crystal  space group  functional  magnetisation [T]
monoclinic Rb2KEuF6  P2_1/c  r2SCAN meta-GGA  0.35